Computed values

trigonal Tl₃CaCd₂F₉ in P-3m1, #164 by r²SCAN -> EFG Vzz (Ca) -0.70 ×10²¹ V/m², EFG asymmetry parameter η at the Ca site 0.00, Ca quadrupolar coupling magnitude 0.692 MHz, Ca NQR frequency ν_NQR (highest line) 0.148 MHz, EFG Vzz (Cd) 0.75 ×10²¹ V/m², EFG asymmetry parameter η at the Cd site 0.00
orthorhombic Y₆Rh₂In in Immm, #71 by r²SCAN -> density of states at the Fermi level 0.72 per eV per atom